DFT results

LaCrTeO6 (P-31m, trigonal) | GGA-PBEsol | unit cell volume: 244.1 Å³ | number of formula units Z: 2
Al2SbAs (P-4m2, tetragonal) | LDA | unit cell volume: 102.5 Å³ | number of formula units Z: 1
LaSnAgN (Cmcm, orthorhombic) | r²SCAN | unit cell volume (16 atoms): 319.9 Å³
Ba2CuTaTe5 (P-1, triclinic) | r²SCAN | unit cell volume: 680.6 Å³ | number of atoms in the cell: 18